Calculated properties

According to r2SCAN, IrRu8 in I4/mmm has a volume of the conventional unit cell of 245.1 Å³, a number of atoms in the cell of 18 and a volume per atom of 13.62 Å³. At the r2SCAN level, BaPd4B in Pnma shows a volume of the conventional unit cell (24 atoms) of 417.8 Å³. According to r2SCAN+D4, demicheleite-(I) (BiSI) has a volume of the unit cell of 377.4 Å³ and a number of formula units Z of 4. According to r2SCAN+rVV10, TmSCl in Pmmn has a unit cell volume (Z = 2) of 152.5 Å³ and a volume per atom of 25.42 Å³. According to PBE, NaCl-type ScO has a cell volume V (8 atoms) of 89.28 Å³. At the r2SCAN level, Mn2RhC in P6_3/mmc shows a conventional cell volume (8 atoms) of 89.76 Å³. According to HSE06, TiAg3 in P6_3/mmc (remark: doubtful) has a unit cell volume (8 atoms) of 141.9 Å³ and a volume per atom of 17.74 Å³. At the r2SCAN+rVV10 level, CuSnCl3 in R3c shows a unit cell volume (hexagonal axes) of 737.1 Å³ and a number of formula units Z of 6. At the r2SCAN level, Cu7Zn4Ge in P-1 shows a unit cell volume (12 atoms) of 149.2 Å³. At the PBEsol level, CoCu2Al4 in Cmmm shows a conventional cell volume of 189.1 Å³ and a number of atoms in the cell of 14. According to r2SCAN+rVV10, LiZn8GaSe2S8 in P2/m has a cell volume V (Z = 2) of 802.4 Å³. At the r2SCAN+rVV10 level, Cs2ZnSe2 in Ibam shows a unit cell volume of 698.2 Å³ and a number of formula units Z of 4.